- La2Pt2In [Cmmm]: r2SCAN wavelength at the reflectance minimum 450 nm, reflectivity at the dip wavelength 42 %
- Ba2Sr6Ir [Fm-3m]: r2SCAN formation energy -0.1 eV per atom
- BaAu6Ga2Ge2 [P-1]: r2SCAN formation energy -0.2 eV per atom
- BaSc2Se4 [P2/m]: r2SCAN bulk modulus B 46 GPa
- LiVSiO4 [Cmcm]: r2SCAN+U Λ50 (r2SCAN+U phonon BTE, 300 K) 49.9 nm, four-phonon scattering fraction for heat-carrying modes at 300 K from the Boltzmann transport equation with r2SCAN+U 5.2 %
- Y2CuSn2 [C2/m]: r2SCAN atomic volume 24 Å3/atom
- BaMgAg2In2 [P-3m1]: r2SCAN (remark: metallic, and in good metals electrons carry most of the heat) electron thermal conductivity ke at 300 K (WF law) 33 W m-1 K-1, ratio of bulk modulus to shear modulus 2.18, vl 3.46 km s⁻¹, transverse speed of sound 1.85 km s⁻¹, average elastic wave velocity vm 2.06 km s⁻¹, T_Debye 206 K, κL,min 0.45 W m-1 K-1
- InAl2P3 [Cc]: derived from AMSET without the carriers' screening of phonons (r2SCAN's bands fitted to HSE06's, with spin-orbit coupling), and from the phonons' Boltzmann equation (r2SCAN) peak n-type ZT at 900 K with the lattice thermal conductivity scaled from 300 K 0.296
- Fm-3m ScSb (100)/Pnma Sb2Se3 (101), fit 2: r2SCAN+rVV10 (remark: this method failed a lab check: work of separation) work of separation W_sep 0.789 J m-2
- SrNb6O16 [Amm2]: r2SCAN with the gap of HSE06, with independent particles n_max at 450 nm 2.71
- KMgCuS2 [P2/c], at 4.5 GPa: r2SCAN cell parameter a 7.156 angstrom, b lattice parameter 5.347 angstrom, c-axis length 5.858 angstrom, crystallographic density Dx 3.104 g/cm^3, mean NN distance 2.391 angstrom, shortest bond length from Mg to its first coordination sphere 2.429 angstrom
- Nb3Sb2Te5(100) [I-43m]: r2SCAN work function Φ 4.8 eV